As1 Cd3 I1 Mg1 Se2 (space group P1, no. 1)
functional: DFT-HSE06
formation energy per atom: -0.7 eV per atom

Bi2 Ge1 La6 (space group Amm2, no. 38)
functional: r²SCAN+D3(BJ)
formation energy per atom: -0.8 eV per atom

Al₀.₇₅₄In₀.₂₄₆P (space group F-43m, no. 216), random alloy
functional: r²SCAN+rVV10
formation energy per atom: -0.6 eV per atom

orthorhombic Y₂TiO₅ (space group Pnma, no. 62)
functional: DFT-r2SCAN
formation energy per atom: -3.7 eV per atom